Calculated properties

Within r2SCAN, Ni₃Pt (Imm2) is found to have a reflectance at 450 nm of 64 %, a reflectance at 550 nm of 68 %, a reflectance at 633 nm of 70 % and a reflectance at 650 nm of 70 %. Within r2SCAN, SrCd₂Ga₂ (I4/mmm) is found to have a reflectance at 450 nm of 54 %, a reflectance at 550 nm of 53 %, a reflectance at 633 nm of 45 % and a reflectance at 650 nm of 44 %. ScRuSi₂ (Pnma) was studied in r2SCAN, where its reflectance at 450 nm equals 46 %, its reflectance at 550 nm equals 49 %, its reflectance at 633 nm equals 49 % and its reflectance at 650 nm equals 48 %. Y₂Pd₂Bi (P4/mbm) was studied in r2SCAN, where its reflectance at 450 nm equals 52 %, its reflectance at 550 nm equals 51 %, its reflectance at 633 nm equals 52 % and its reflectance at 650 nm equals 52 %.